Nb₃Ir₂Pd (space group P4/mmm) by DFT-r2SCAN → Fermi-level DOS including spin-orbit effects 0.78 per eV per atom
Ba(OCN)I (space group Pnma) by DFT-r2SCAN → electron effective mass along b 0.48 m_e, c-axis electron effective mass 1.3 m_e, electron effective mass along the a axis 1.3 m_e
Sr₂H₃Br (space group P3̄m1) by DFT-r2SCAN → energy above the hull (EAH) 5 meV per atom, cohesive energy 3.12 eV atom⁻¹, density ρ 3.95 g/cm³
Ba₂MgAg₆Zn (space group C2/m) by DFT-r2SCAN → real part of the dielectric constant at a wavelength of 633 nm -13, ε2 at 633 nm 13